compound  space group  method  abs. cross section per particle volume (small sphere in water, 400–700 nm) [μm²/μm³]  abs. cross section per particle volume (small sphere in water, 700–1350 nm) [μm²/μm³]
Sc6SbAs2Te3  C2/m  DFT-r2SCAN  12  9.6
CaMgPt2Al2  P-3m1  DFT-r2SCAN  28  4.6
Ca2GaPt3  No. 166  DFT-r2SCAN  21  4.1
ordered AuIn0.5Al1.5  No. 115  DFT-r2SCAN  18  4.2
Au4SbY  No. 216  DFT-r2SCAN  12  3.5
Co5Ti4Y  No. 123  DFT-r2SCAN  8.8  5.6
Nb4Ru4Ir5  I4/m  DFT-r2SCAN  7.2  2.8
Sr2GaGe  P21/m  DFT-r2SCAN  14  5.1
Ag2Ge4HfNb  No. 99  DFT-r2SCAN  12  3.2
NdBe13  Fm-3c  DFT-r2SCAN  15  8.3
Hf2PdAl3  P63/mmc  DFT-r2SCAN  16  6.2
AuLaYZn  No. 99  DFT-r2SCAN  24  5.7
Y2ZrPt2  P4/mbm  DFT-r2SCAN  19  5.5
Ag3Ga4Sr2Zn  No. 115  DFT-r2SCAN  29  4.2
AcInMgZn2  No. 119  DFT-r2SCAN  13  6.0
HfSb3Sc2  No. 139  r2SCAN+rVV10  12  7.5